rutile NbO2 was studied in r2SCAN, where its unit-cell volume equals 70.62 Å³, its number of formula units Z equals 2 and its volume per atom equals 11.77 Å³.

Sr2ZrPbO6 (P4/mbm) was studied in PBE, where its unit-cell volume (20 atoms) equals 293.9 Å³ and its volume per atom equals 14.69 Å³.

CF4 phase II was studied in MACE-MPA-0+D3(BJ) (machine-learned potential), where its unit-cell volume (Z = 4) equals 304.7 Å³.

Within r2SCAN, rocksalt BaO (Fm-3m) is found to have a unit-cell volume (Z = 4) of 170.5 Å³.

6H-ZnS (P63mc) was studied in PBE, where its unit-cell volume (12 atoms) equals 242.3 Å³.

Bi3TeI (R3m) was studied in r2SCAN+rVV10, where its unit-cell volume (hexagonal axes, Z = 3) equals 564.6 Å³ and its volume per atom equals 37.64 Å³.

the barium magnesium antimonide BaMg2Sb2 (P-3m1) was studied in r2SCAN, where its unit-cell volume equals 162.8 Å³, its number of atoms in the cell equals 5 and its volume per atom equals 32.56 Å³.

the scandium titanium oxide Sc2TiO (P63/mmc) was studied in BEEF-vdW, where its unit-cell volume equals 128.8 Å³ and its number of formula units Z equals 2.